Simulation summary

At the r²SCAN level, Ca4Y4Mn2Fe3Zr3O24 in Cc, #9 shows a volume of the unit cell (160 atoms) of 1883 Å³.
According to PBE+D3, gold in Fm-3m, #225 has a cell volume (4 atoms) of 68.64 Å³.
According to PBEsol, potassium cyanide in Pnma, #62 has a volume of the unit cell (12 atoms) of 461.1 Å³ and a volume per atom of 38.42 Å³.
According to r²SCAN, YbAlSi in Cmcm, #63 has a unit cell volume of 231.8 Å³, a number of formula units Z of 4 and a volume per atom of 19.32 Å³.
According to PBE, CeCoSi in P4/nmm has a cell volume of 109.7 Å³ and a number of formula units Z of 2.
According to r²SCAN, LaVAl2 in R-3m has a cell volume V (hexagonal axes) of 287.3 Å³ and a number of atoms in the cell of 12.
At the r²SCAN level, Fr9Bi2Sb in Immm, #71 shows a unit cell volume of 1305 Å³ and a number of atoms in the cell of 24.
According to r²SCAN, AgInGeTe4 in I-4, #82 has a cell volume V (Z = 2) of 484.1 Å³.
At the r2SCAN+rVV10 level, LiCuO2 in C2/m, #12 shows a unit cell volume of 73.04 Å³ and a number of atoms in the cell of 8.
According to r²SCAN, MgCu2SiSe4 in I-42m has a unit cell volume of 350.8 Å³ and a number of formula units Z of 2.
According to PET-MAD-S 1.6 (machine-learned potential), WC-type MoN in P-6m2 has a cell volume of 20.20 Å³ and a number of formula units Z of 1.
At the r²SCAN level, Ta5Pt in Cmmm, #65 shows a cell volume (12 atoms) of 208.6 Å³.